With HSE06 + spin-orbit coupling, we obtain for electrons in BaB4O7 in Pnma a thermopower at 600 K for a doping level of 1e+18 cm⁻³ of -697 uV/K, a thermopower at 600 K for a doping level of 1e+19 cm⁻³ of -498 uV/K, a thermopower at 600 K for a doping level of 1e+20 cm⁻³ of -302 uV/K and a thermopower at 600 K for a doping level of 1e+21 cm⁻³ of -117 uV/K. With HSE06 + spin-orbit coupling, we obtain for p-type conduction in K₂AgAs in Cmcm a thermopower at 600 K for a doping level of 1e+18 cm⁻³ of 754 uV/K, a thermopower at 600 K for a doping level of 1e+19 cm⁻³ of 556 uV/K, a thermopower at 600 K for a doping level of 1e+20 cm⁻³ of 360 uV/K and a thermopower at 600 K for a doping level of 1e+21 cm⁻³ of 177 uV/K. Calculations on holes in orthorhombic Sb2Se3 in Pnma with HSE06 + spin-orbit coupling yield a thermopower at 600 K for a doping level of 1e+18 cm⁻³ of 655 uV/K, a thermopower at 600 K for a doping level of 1e+19 cm⁻³ of 457 uV/K, a thermopower at 600 K for a doping level of 1e+20 cm⁻³ of 260 uV/K and a thermopower at 600 K for a doping level of 1e+21 cm⁻³ of 93 uV/K. With r2SCAN + spin-orbit coupling, we obtain for p-type conduction in AgMg₂AlS₄ in I4̄2m a thermopower at 600 K for a doping level of 1e+18 cm⁻³ of 781 uV/K, a thermopower at 600 K for a doping level of 1e+19 cm⁻³ of 582 uV/K, a thermopower at 600 K for a doping level of 1e+20 cm⁻³ of 384 uV/K and a thermopower at 600 K for a doping level of 1e+21 cm⁻³ of 190 uV/K. With r2SCAN + spin-orbit coupling, we obtain for electrons in Pt2Ge3 in Pnma (remark: The undoped crystal's own electrons and holes change the coefficient by 10 μV/K or more up to 10²¹ per cm³ at 300 K, up to 10²¹ at 600 K and up to 10²¹ at 900 K, and the second set's often at heavier doping and lower temperature too. Those values hang on the overlap, and on giving electrons and holes the same relaxation time) a thermopower at 600 K for a doping level of 1e+18 cm⁻³ of -5 uV/K, a thermopower at 600 K for a doping level of 1e+19 cm⁻³ of -5 uV/K, a thermopower at 600 K for a doping level of 1e+20 cm⁻³ of -5 uV/K and a thermopower at 600 K for a doping level of 1e+21 cm⁻³ of -4 uV/K. Calculations on electrons as charge carriers in Ba₂YGeS₅ in Cmc2₁ with r2SCAN + spin-orbit coupling (remark: The undoped crystal's own electrons and holes change the coefficient by 10 μV/K or more up to 10²⁰ per cm³ at 300 K, up to 10²¹ at 600 K and up to 10²¹ at 900 K, and the second set's often at heavier doping and lower temperature too. Those values, of which some even have their sign reversed, hang on the overlap, and on giving electrons and holes the same relaxation time. r2SCAN can close a real gap. HSE06 gives these bands no gap) yield a thermopower at 600 K for a doping level of 1e+18 cm⁻³ of 0 uV/K, a thermopower at 600 K for a doping level of 1e+19 cm⁻³ of 0 uV/K, a thermopower at 600 K for a doping level of 1e+20 cm⁻³ of 1 uV/K and a thermopower at 600 K for a doping level of 1e+21 cm⁻³ of 3 uV/K. Calculations on p-type conduction in Ba₅Sb₂OSe in P4/mmm with r2SCAN + spin-orbit coupling (remark: The undoped crystal's own electrons and holes change the coefficient by 10 μV/K or more up to 10¹⁸ per cm³ at 900 K, and the second set's often at heavier doping and lower temperature too. Those values hang on the gap, and on giving electrons and holes the same relaxation time. r2SCAN usually makes a gap too narrow) yield a thermopower at 600 K for a doping level of 1e+18 cm⁻³ of 469 uV/K, a thermopower at 600 K for a doping level of 1e+19 cm⁻³ of 274 uV/K, a thermopower at 600 K for a doping level of 1e+20 cm⁻³ of 103 uV/K and a thermopower at 600 K for a doping level of 1e+21 cm⁻³ of 52 uV/K. With HSE06 + spin-orbit coupling, we obtain for holes in Ag3Hg2In3Te8 in P-4 a thermopower at 600 K for a doping level of 1e+18 cm⁻³ of 506 uV/K, a thermopower at 600 K for a doping level of 1e+19 cm⁻³ of 338 uV/K, a thermopower at 600 K for a doping level of 1e+20 cm⁻³ of 160 uV/K and a thermopower at 600 K for a doping level of 1e+21 cm⁻³ of 53 uV/K. With r2SCAN + spin-orbit coupling, we obtain for electrons as charge carriers in ordered Ga₁.₅Al₀.₅O₃ in P1̄ a thermopower at 600 K for a doping level of 1e+18 cm⁻³ of -431 uV/K, a thermopower at 600 K for a doping level of 1e+19 cm⁻³ of -238 uV/K and a thermopower at 600 K for a doping level of 1e+20 cm⁻³ of -84 uV/K. Calculations on electrons as charge carriers in ErSeI in Pmmn with r2SCAN + spin-orbit coupling yield a thermopower at 600 K for a doping level of 1e+18 cm⁻³ of -700 uV/K, a thermopower at 600 K for a doping level of 1e+19 cm⁻³ of -503 uV/K, a thermopower at 600 K for a doping level of 1e+20 cm⁻³ of -311 uV/K and a thermopower at 600 K for a doping level of 1e+21 cm⁻³ of -143 uV/K. With HSE06 + spin-orbit coupling, we obtain for p-type conduction in sillenite-type bismuth silicon oxide a thermopower at 600 K for a doping level of 1e+18 cm⁻³ of 713 uV/K, a thermopower at 600 K for a doping level of 1e+19 cm⁻³ of 515 uV/K, a thermopower at 600 K for a doping level of 1e+20 cm⁻³ of 319 uV/K and a thermopower at 600 K for a doping level of 1e+21 cm⁻³ of 139 uV/K. Calculations on p-type conduction in low albite (NaAlSi₃O₈) with HSE06 + spin-orbit coupling (remark: The holes are so heavy that they may hop rather than move in bands, which the calculation assumes) yield a thermopower at 600 K for a doping level of 1e+18 cm⁻³ of 787 uV/K, a thermopower at 600 K for a doping level of 1e+19 cm⁻³ of 589 uV/K, a thermopower at 600 K for a doping level of 1e+20 cm⁻³ of 391 uV/K and a thermopower at 600 K for a doping level of 1e+21 cm⁻³ of 192 uV/K.